DFT results

| Crystal | Theory | VBM of the film relative to the substrate [eV] | CBM of the film relative to the substrate [eV] |
|---|---|---|---|
| Ba2OTe(001) grown on Rb2SnCl6(100) | r2SCAN+rVV10 with HSE06 band edges | 2.51 | 1.15 |
| SrS2(112) grown on Ge3N4(10-10) | r2SCAN+rVV10 with HSE06 band edges | 1.20 | -0.25 |